1. Fe2O5Te [P2_1/c]: r2SCAN+U mean onsite force constant of the iron atoms 238 N/m, mean onsite force constant of the tellurium atoms 435 N/m, mean onsite force constant of the oxygen atoms 202 N/m
2. TiTa2Cr intermetallic [P4/mmm]: r²SCAN nearest-neighbour bond length d(Ta–Cr) 2.67 angstrom, nearest-neighbour bond length d(Ti–Ta) 2.86 angstrom
3. SnGe8 (tin germanide) [P-3], (11-20) slab: r2SCAN+rVV10 vacuum work function 4.55 eV
4. Fe2PtAl3 intermetallic [P4/mmm]: r²SCAN calculated band-gap energy (incl. SOC) 0.00 eV
5. V4W5Mo4 intermetallic [C2/m]: r²SCAN 3d orbital population per V atom (occupied states) 3.9, V 3d-band center vs. EF (occupied states) -1.55 eV, 5d orbital population per W atom (occupied states) 4.9, W 5d-band center vs. EF (occupied states) -2.74 eV, 4d orbital population per Mo atom (occupied states) 5.3, Mo 4d-band center vs. EF (occupied states) -2.60 eV
6. Ca2Cu2Zn intermetallic [C2/c]: r²SCAN ΔEf -0.17 eV per atom
7. Zr3TiN (zirconium titanium nitride) [R-3m]: HSE N(E) within ~0.4 eV of EF 0.733 states/eV per atom
8. Y5Ru2Au intermetallic [I4/mcm]: r²SCAN Im ε_inter at ħω = 3 eV 12, Im ε_inter at ħω = 5 eV 5.5
9. ordered In1.5Al0.5O3 [R-3], nitrogen substitutional on oxygen, crystallographic site 18f, atomic coordinates (0.02, 0.2, 0.4): HSE (remark: further charges may be stable) trap level Et − Ev (+3/0) 1.24 eV, trap depth Ec − Et (+3/0) 2.09 eV, trap level Et − Ev (0/-1) 1.98 eV, trap depth Ec − Et (0/-1) 1.35 eV
10. C28H18N6O10Zn2 [P-1]: r2SCAN+rVV10 shifted to the HSE06 gap 589 nm refractive index along an indicatrix axis inclined at 11° to a 1.72, 589 nm refractive index for polarization 12° off the c-axis 1.82, refractive index at 589 nm nearly normal to the ac plane 2.00
11. ordered Cd0.4Hg0.6S0.2Te0.8 [Cm], under uniaxial strain of -1.6% in the [010] direction: GGA-PBEsol V/N 32.1 Å3/atom
12. Mo2Sn3Pb intermetallic [Fmm2]: GGA-PBEsol N(E) within ~0.2 eV of EF 0.514 states/eV per atom
13. Ir2Rh2Cu intermetallic [Cm]: HSE K0 296 GPa
14. C2CaF6O6S2 [R-3], 2D form, 1-layer-thick film: rVV10 cleavage energy Ecl 0.13 J/m^2
15. In2S2Se [P-3m1]: r2SCAN+rVV10 5s orbital population per In atom (occupied states) 0.9, barycentre of the filled part of the In 5s band referenced to the valence band edge Ev -5.70 eV, 5p orbital population per In atom (occupied states) 1.5, 4p orbital population per Se atom (occupied states) 4.6, barycentre of the filled part of the Se 4p band referenced to the valence band edge Ev -2.08 eV, 3p orbital population per S atom (occupied states) 4.6
16. AsCrInO6 [P4_2nm]: r2SCAN+U modulus of elasticity in shear 84.7 GPa, modulus of elasticity 225 GPa, Poisson's ratio ν 0.33, crystallographic density Dx 6.01 g/cm³, bulk modulus under hydrostatic loading 218 GPa, Ranganathan–Ostoja-Starzewski anisotropy index 1.9
17. IrPS [P213]: r2SCAN+D3(BJ)-ATM ΔEf -0.94 eV per atom
18. ordered MgTe0.5Se0.5 [P3m1], vacancy on the tellurium sublattice: r2SCAN+rVV10 with HSE06 band edges (remark: further charges may be stable) free-to-bound emission linewidth at room temperature (electron capture in charge state +1) 0.51 eV
19. B2Mg2Rh5Si [P4/mbm]: r²SCAN Im ε_inter at ħω = 3 eV 13, Im ε_inter at ħω = 5 eV 7.2
20. Sr3Rh8B6 (strontium rhodium boride) [Fmmm], (001) slab, terminated by half a plane of Rh, with Sr beneath: r²SCAN Δz of surface Rh (positive away from the slab center) -0.14 angstrom
21. SrNi4Bi12 [Im-3]: r2SCAN+rVV10 K0 70 GPa
22. BaSn intermetallic [Cmcm]: the RPA on formation and cohesion (on r2SCAN's orbitals) (remark: from white Sn) ΔEf^RPA -0.839 eV per atom
23. CaCu3Ga2Sb2O12 [Pn-3]: r²SCAN root-mean-square displacement of Ca along one axis at 0 K 0.050 angstrom, root-mean-square displacement of Cu along one axis at 0 K 0.038 angstrom, root-mean-square displacement of Ga along one axis at 0 K 0.035 angstrom, root-mean-square displacement of Sb along one axis at 0 K 0.027 angstrom, root-mean-square displacement of O along one axis at 0 K 0.053 angstrom
24. Ca3CePu2N6 (calcium cerium plutonium nitride) [C2/m]: r²SCAN me* 8.60 mₑ